Computed values

lithium manganese titanium sulfide Li₂MnTi₂S₆ [C2/m] by r²SCAN => hole mass (along b) 0.31 m_e, hole mass (at 2° from a) 0.81 m_e, hole mass (at 2° from the normal to the ab plane) 11 m_e